First-principles data

Crystal  Symmetry  System  Theory  Result
MoNi2Rh  I-4m2  -  r2SCAN meta-GGA  Im ε_inter at ħω = 3 eV 30; Im ε_inter at ħω = 5 eV 7.4
Ag6SiSO8  I41/amd  Se substituting for Ag (5-fold site), 1 in 12  HSE06 hybrid DFT  theoretical E_gap (HOMO-LUMO) 1.070 eV; net magnetic moment of the simulation cell (spin only) 1 μB; largest single-site spin moment (m_max) 0.273 μB